DFT results

Calculations on trigonal Ca1 Co1 F6 Pb1 (space group P-31c) with r²SCAN+U yield a hole effective mass in the ab plane of 13 mₑ and a m_h* along c of 30 mₑ. Calculations on a Ni-on-W substitution in tetragonal tungstia (space group P-421m) with r²SCAN with HSE06 band edges (remark: further charges may be stable; The perfect crystal gains by a distortion that a defect or a carrier set off in another calculation, so it is probably unstable at 0 K, and these numbers are for the undistorted form) yield a number of unpaired electrons (q = -2) of 4, a number of unpaired electrons (q = -3) of 1 and a number of unpaired electrons (q = -4) of 2. With HSE06, we obtain for monoclinic Mg1 O12 P3 Ti1 W1 (space group Cc) a max abs(m) in W atomic spheres of 0.90 μB and a max abs(m) in Ti atomic spheres of 0.69 μB. With PET-OMAD-S (machine-learned potential), we obtain for tetragonal Ag1 Ga2 Zr1 (space group P4/mmm) (+3% equibiaxial strain in (001), other strain components zero) (remark: without LO-TO splitting) a highest Γ-point phonon frequency of 196 cm^-1. With PBEsol+D3, we obtain for monoclinic Cl1 H1 K2 O1 (space group P21/m) a theoretical smallest direct gap of 3.976 eV. With PBEsol, we obtain for tetragonal Al2 Te5 (space group I4/m) a one-third of the trace of the high-frequency dielectric tensor of 14.12 and a n_∞ (orientational average) of 3.757. Calculations on a Tm-on-Sm substitution in monoclinic C2 Cs1 O6 Sm1 (space group C2/c) with r²SCAN with HSE06 band edges (remark: 4f levels left out) yield a (0/+) thermodynamic transition level above the valence band edge of 1.15 eV and a donor ionization energy (0/+) of 4.89 eV. With r²SCAN+rVV10, we obtain for monoclinic C12H12N2O2 (space group P21/c) an energy above hull (E_hull) of 209 meV/atom, a cohesive energy E_c of 5.00 eV per atom and a mass per unit volume of 1.52 g/cm³. With r²SCAN shifted to the HSE06 gap, we obtain for CaAl4S7 (space group Pmn21) a zero-frequency electronic refractive index of 2.11, an ε_∞ of 4.47, a 589 nm refractive index of 2.19, an optical anisotropy Δn in the long-wavelength limit of 0.015, a Δn(589 nm) of 0.016 and an Abbe's number of 22. With r2SCAN, we obtain for trigonal Au2 Ga2 La1 Mg1 (space group P-3m1) an optical dielectric constant (real part, 633 nm) of -1.2 and an imaginary part of the relative permittivity at 633 nm of 13. With r²SCAN+rVV10, we obtain for monoclinic Ce1 Li1 Sr2 Te4 (space group P2/m) an electric field gradient V_zz at Li of 0.019 ×10²¹ V/m², an asymmetry parameter η of the Li EFG tensor of 0.37, a magnitude of C_Q(Li) of 0.019 MHz and a highest ν_NQR(Li) of 0.010 MHz. Calculations on BaNbV2O8 (space group P-3m1) with r2SCAN yield a magnetic ordering temperature in the mean-field approximation of 340 K and a Curie–Weiss temperature of 327 K.